With HSE06, we obtain for interstitial nitrogen in a-Al20La20O60 (site-to-site average) (remark: this method failed its lab check; a learned potential made the glass) a (+/0) level relative to the valence band maximum of 2.22 eV, a (+/0) level's depth below the conduction band minimum of 3.04 eV, a (0/-) level relative to the valence band maximum of 2.69 eV, a (0/-) level's depth below the conduction band minimum of 2.58 eV, a (-/2-) level relative to the valence band maximum of 3.44 eV and a (-/2-) level's depth below the conduction band minimum of 1.82 eV.
Calculations on titanium incorporated on the aluminum sublattice in rhombohedral AlF3 with HSE06 yield a (+/0) level relative to the valence band maximum of 4.80 eV, a (+/0) level's depth below the conduction band minimum of 5.72 eV, a (0/-) level relative to the valence band maximum of 8.52 eV and a (0/-) level's depth below the conduction band minimum of 2.00 eV.
Calculations on tantalum incorporated on the hafnium sublattice in orthorhombic Hf1 O2 in Pca21, No. 29 with r2SCAN (remark: some electrons of Ta_Hf(-3) may be the host's own; some electrons of Ta_Hf(-4) may be the host's own) yield a (3-/4-) level relative to the valence band maximum of 4.70 eV.
With HSE06, we obtain for phosphorus incorporated on the carbon sublattice in monoclinic B4 C1 in Cm, No. 8 (site at 0.2 0 0.99, multiplicity 2, Wyckoff letter a) a (+/-) level relative to the valence band maximum of 3.06 eV and a (+/-) level's depth below the conduction band minimum of 0.73 eV.
Calculations on a barium-on-yttrium antisite defect in tetragonal Ba2YTaO6 with HSE06 yield a (+/0) level relative to the valence band maximum of 0.56 eV, a (+/0) level's depth below the conduction band minimum of 4.50 eV, a (0/-) level relative to the valence band maximum of 0.88 eV and a (0/-) level's depth below the conduction band minimum of 4.19 eV.
Calculations on a complex of a single vacancy and interstitial fluorine in Si with r2SCAN yield a (+/0) level relative to the valence band maximum of 0.20 eV and a (0/-) level relative to the valence band maximum of 0.68 eV.
With HSE06, we obtain for phosphorus incorporated on the silicon sublattice in hafnon (HfSiO4) a (+/-) level relative to the valence band maximum of 5.72 eV and a (+/-) level's depth below the conduction band minimum of 1.52 eV.